When hexagonal Y6NiSi2 (yttrium nickel silicide) in No. 189 is calculated with PBEsol+DMFT, the γ is 27.603 mJ/(mol K²). We ran r2SCAN on tetragonal GaAl4Sb5 (gallium aluminum antimonide) in No. 119 and found that its lowest zone-center optical phonon frequency (negative if imaginary) is 51.35 cm^-1, its average linear thermal expansion coefficient at 300 K is 4.411 ×10⁻⁶ K⁻¹, its Grüneisen coefficient at a temperature of 300 K is 0.566, its Cp at 300 K is 229.5 J/(mol K) and its entropy (298.15 K) is 340.1 J/(mol K). When tetragonal SrRu2SiP in No. 107 is calculated with PBEsol+DMFT, the γ is 5.375 mJ/(mol K²). When monoclinic Ca3HfZr2N6 (calcium hafnium zirconium nitride) in No. 12 is calculated with r2SCAN, the vibrational entropy at 50 K is 10 J/(mol K), the vibrational entropy at 100 K is 47 J/(mol K), the vibrational entropy at 200 K is 143 J/(mol K), the vibrational entropy at 298 K is 229 J/(mol K), the vibrational entropy at 600 K is 413 J/(mol K) and the vibrational entropy at 1000 K is 559 J/(mol K). When orthorhombic Sc2Pt2Si3 (scandium platinum silicide) in No. 63 is calculated with r2SCAN, the energy above the hull (EAH) is 74 meV per atom, the cohesive energy (E_coh) is 5.79 eV atom⁻¹, the DOS at EF is 0.37 per eV per atom, the bare electronic specific heat coefficient γ is 6.16 mJ/(mol K²), the crystallographic density Dx is 8.16 g/cm^3 and the DFT+SOC formation energy is -1.005 eV atom⁻¹. We ran PBEsol+DMFT on TiCo6Al6 in Immm (+2% biaxial strain in the (001) plane, other dimensions held) and found that its γ is 67.33 mJ/(mol K²). When tetragonal Nb2MoCo intermetallic in No. 123 (+3.6% uniaxial deformation along [001], cell otherwise fixed) is calculated with PBEsol+DMFT, the γ is 16.244 mJ/(mol K²). When triclinic C12H26Cl2N2O2 in No. 2 is calculated with r2SCAN+rVV10, the constant-volume heat capacity (Cv, 50 K) is 88 J/(mol K), the constant-volume heat capacity (Cv, 100 K) is 158 J/(mol K), the constant-volume heat capacity (Cv, 200 K) is 246 J/(mol K), the constant-volume heat capacity (Cv, 298 K) is 339 J/(mol K), the constant-volume heat capacity (Cv, 600 K) is 603 J/(mol K) and the constant-volume heat capacity (Cv, 1000 K) is 801 J/(mol K). When hexagonal Ni5Pt intermetallic in No. 189 is calculated with r2SCAN, the energy above the hull (EAH) is 57 meV per atom, the cohesive energy (E_coh) is 4.83 eV atom⁻¹, the DOS at EF is 1.38 per eV per atom, the bare electronic specific heat coefficient γ is 19.44 mJ/(mol K²), the crystallographic density Dx is 11.79 g/cm^3 and the DFT+SOC formation energy is -0.004 eV atom⁻¹. When orthorhombic Zn2Ga intermetallic in No. 63 is calculated with r2SCAN, the energy above the hull (EAH) is 95 meV per atom, the cohesive energy (E_coh) is 1.83 eV atom⁻¹, the DOS at EF is 0.27 per eV per atom, the bare electronic specific heat coefficient γ is 1.92 mJ/(mol K²) and the crystallographic density Dx is 7.04 g/cm^3. We ran r2SCAN on tetragonal CoPd3 intermetallic in No. 139 and found that its energy above the hull (EAH) is 37 meV per atom, its cohesive energy (E_coh) is 4.24 eV atom⁻¹, its DOS at EF is 0.94 per eV per atom, its bare electronic specific heat coefficient γ is 8.92 mJ/(mol K²) and its crystallographic density Dx is 11.01 g/cm^3. When cubic RuCuAl2 intermetallic in No. 225 is calculated with PBEsol+DMFT, the γ is 3.968 mJ/(mol K²). We ran r2SCAN on triclinic In4Sn3O12 (indium tin oxide) in No. 1 and found that its vibrational entropy at 50 K is 27 J/(mol K), its vibrational entropy at 100 K is 97 J/(mol K), its vibrational entropy at 200 K is 249 J/(mol K), its vibrational entropy at 298 K is 382 J/(mol K), its vibrational entropy at 600 K is 669 J/(mol K) and its vibrational entropy at 1000 K is 899 J/(mol K). We ran r2SCAN on hexagonal Mn4NiAuN2 (manganese nickel gold nitride) in No. 187 and found that its energy above the hull (EAH) is 97 meV per atom, its cohesive energy (E_coh) is 4.21 eV atom⁻¹, its DOS at EF is 0.34 per eV per atom, its bare electronic specific heat coefficient γ is 6.48 mJ/(mol K²), its crystallographic density Dx is 8.81 g/cm^3 and its DFT+SOC formation energy is -0.390 eV atom⁻¹. When orthorhombic yttrium molybdate (Y2Mo3O12) in No. 60 is calculated with r2SCAN, the vibrational entropy at 50 K is 60 J/(mol K), the vibrational entropy at 100 K is 148 J/(mol K), the vibrational entropy at 200 K is 303 J/(mol K), the vibrational entropy at 298 K is 420 J/(mol K), the vibrational entropy at 600 K is 668 J/(mol K) and the vibrational entropy at 1000 K is 872 J/(mol K). We ran PBEsol+DMFT on monoclinic NbAl intermetallic in No. 12 and found that its γ is 2.396 mJ/(mol K²).